Compound; Symmetry; System; Theory; Lowest zone-center optical phonon frequency (negative if imaginary) [1/cm]
trigonal Pt3Ag2Cu; No. 164; uniaxially strained by -1% along [11-20]; PBEsol; 33.74
LaRhP; I41md; -0.8% uniaxial strain along [110]; r²SCAN; 83.72
rhombohedral nickel(II) telluride; No. 160; -; PBEsol; 101.5
tetragonal bismuth oxyselenide; No. 139; shear strain of +1.5% between the [001] and [110] directions; r²SCAN; 17.10